tetragonal AgLaOS(001) on a tetragonal MgSiAs2(001) substrate; r²SCAN+rVV10; work of separation 1.49 J/m²; shortest distance across 2.22 Å; interface dipole -0.31 eV
BiSn4PTe4 in R3m, #160; r2SCAN; calculated band gap 0.00 eV
Pt5Cu2Au in Pbam, #55; r2SCAN; reflectance (450 nm) 68 %; reflectance (550 nm) 71 %; reflectance (633 nm) 71 %; reflectance (650 nm) 72 %
InGa2AlAs4 in Pmm2, #25, +0.8% biaxial strain parallel to (100); HSE06; lowest optical phonon at the zone centre (negative if imaginary) 58.42 cm⁻¹
AuSbP2F12 in P21/c, #14; r²SCAN+rVV10; calculated least direct gap 4.19 eV; calculated band gap with spin-orbit coupling 4.05 eV
PrOI in P4/nmm, #129, temp. 600 K; r²SCAN+rVV10; lattice thermal conductivity within one 100 nm grain (a) 3.4 W/(m K); lattice thermal conductivity within one 100 nm grain (b) 3.4 W/(m K); lattice thermal conductivity within one 100 nm grain (c) 0.43 W/(m K)
Zr4Zn2In5 in P2/m, #10; r2SCAN; mean interband ε2 from 800 to 2500 nm 33
Y16CuW7O48 in P1, #1; r2SCAN; density 6.32 g/cm³; energy above competing phases 56 meV/atom; cohesive energy 6.78 eV/atom
Pt2S3 in R-3m, #166; r²SCAN+rVV10; elastic constant (C11) 202 GPa; elastic constant (C12) 68.6 GPa; elastic constant (C13) 32.2 GPa; elastic constant (C33) 39.9 GPa; elastic constant (C44) 31.1 GPa; elastic constant (C14) 16.0 GPa
Na2Ba2BiSb in P-6m2, #187; r²SCAN+rVV10; electron mass (in the ab plane) 0.28 m_e; electron mass (along c) 0.51 m_e
Co2MnS4 in Fd-3m, #227; r²SCAN and HSE06; strongest infrared line 378 cm-1; strongest infrared line's intensity 177 km/mol; total infrared intensity 318 km/mol; highest polar longitudinal frequency 382 cm-1
Pb(111) on top of ZrO2(210) (polar orthorhombic hafnia type); r²SCAN+rVV10 with HSE06 band edges; electron barrier 1.84 eV
Mn3ICl7 in Cm, #8; r²SCAN+U+rVV10; magnetisation 0.21 T; spin polarisation at Fermi level 100 %
CuIn5Se8 in F-43m, #216; r²SCAN+rVV10; rms displacement along one axis at 0 K (Cu) 0.055 Å; rms displacement along one axis at 0 K (In) 0.043 Å; rms displacement along one axis at 0 K (Se) 0.043 Å
Hf3Zr2Fe2 in C2/m, (100) surface, ending in half a plane of Hf over Hf and Zr; r2SCAN; surface energy 1.78 J/m²
a-Al2O3 covered by Ba3Al; r2SCAN (remark: a learned potential made the glass); work function of the parted electrode 2.340 eV
MFM-300(In) (C16H8In2O10), (110)-oriented surface, top layer 2 O, then C2H4 and, on the other side, top layer In, then 2 O; r²SCAN+rVV10; mean surface energy 0.49 J/m²; mean tensile surface stress averaged over directions 0.4 N/m
La3Cu2In9 in Immm, #71; r2SCAN; width of hyperbolic range 0.00 eV; mean interband ε2 from 800 to 2500 nm 40
GaN, C incorporated on the Ga sublattice complexed with a N vacancy (C_Ga–V_N); r2SCAN (remark: C_Ga–v_N can rearrange into a lower defect); metastable transition level above valence band (+4/+3) -0.04 eV; metastable transition level above valence band (+3/+2) -0.19 eV
cubic HfO2(110) on an orthorhombic GeSe(100) substrate; r²SCAN+rVV10; work of separation 0.87 J/m²; shortest distance across 1.83 Å; interface dipole -1.63 eV
YMoF6 in R-3, #148; HSE06; sizes of the largest moments within atomic spheres (Mo) 1.76 μB
HgPu2F7 in P-1, #2; r²SCAN+U; magnetisation 0.54 T; spin polarisation at Fermi level 100 %
Mg3AsN in R-3c, #167; r2SCAN; mean Bader charge (Mg) 1.67 e; mean Bader charge (As) -2.46 e; mean Bader charge (N) -2.54 e
Ba4WN4Cl2 in P21/m; r²SCAN+rVV10 and r²SCAN; strongest infrared line 723 cm-1; strongest infrared line's intensity 2021 km/mol; total infrared intensity 7087 km/mol; highest polar longitudinal frequency 908 cm-1
TiTaGeC in P-6m2, #187; r2SCAN; electrons per atom (filled shells, Ti 3d) 2.9; band centre from the Fermi level (filled shells, Ti 3d) -2.85 eV; electrons per atom (filled shells, Ta 5d) 4.0; band centre from the Fermi level (filled shells, Ta 5d) -3.80 eV; electrons per atom (filled shells, Ge 4s) 1.4; band centre from the Fermi level (filled shells, Ge 4s) -9.10 eV
AgGaCr2O8 in P-3, #147; HSE06; electronic permittivity 3.85; refractive index 1.96; birefringence 0.188; reflectance below the gap 0.106; electronic polarisability 18.7 Å³ per formula unit
Ni2Rh4Pt3 in C2/m, #12; r²SCAN with spin–orbit coupling; magnetic hardness parameter 2.17; bound on the energy product 57 kJ/m³; spin magnetisation 0.54 T
α-HfMo2O8; HSE06; calculated band gap 4.67 eV
ScCuBe3Zn in P-6m2, (11-20) surface; r2SCAN; work function 4.08 eV
KC in I41/acd, #142, B incorporated on the C sublattice (B_C), site fraction 1/16; N12 (remark: doubtful); calculated widest gap near the Fermi level 2.309 eV
MgSn(BO3)2 in R-3, #148, Si incorporated on the B sublattice (Si_B); DD-RSH-CAM; transition level above valence band (+1/0) 6.03 eV; transition level below conduction band (+1/0) 1.82 eV; transition level above valence band (0/-1) 6.76 eV; transition level below conduction band (0/-1) 1.10 eV
AgBi(SeO4)2 in I-4, #82; r²SCAN shifted to the HSE06 gap with spin–orbit coupling; onset of direct absorption at 1 per μm 3.03 eV; calculated onset above band gap 0.07 eV; onset of direct absorption at 10 per μm 3.70 eV; direct absorption at 589 nm 0.00 per μm; efficiency of an ideal solar cell 0.5 μm thick by direct absorption 4.1 %